We ran r²SCAN+rVV10 on I-4 ZnAl2Se4(001) on Pnma Ca2Sn(001) and found that its work of interfacial separation is 1.11 J/m², its shortest interatomic distance across the interface is 2.51 Å and its interface dipole barrier is 1.88 eV. When H at an interstitial site in alpha-alumina (under the most favorable growth conditions for the defect) is calculated with r²SCAN with HSE06 band edges, the ΔH$_f$ (E$_F$ = E$_{VBM}$ + E$_g$/2) is 2.51 eV.